Simulation summary

formula & space group & theory & high-frequency dielectric constant & lowest optical phonon frequency ω_opt(Γ) [cm^-1] & top of the phonon spectrum at Γ with the LO–TO correction applied [cm^-1] & largest principal component of the Born dynamical charge on tantalum [e] & highest principal index of refraction & expt. \\
\hline
tantalum oxide (Ta₂O₅) & I4₁/amd, tetragonal & PBEsol & 5.37 & 16 & 982 & 9.97 & 2.38 & Ta2O5 (phase not stated): electronic permittivity 4.8 \\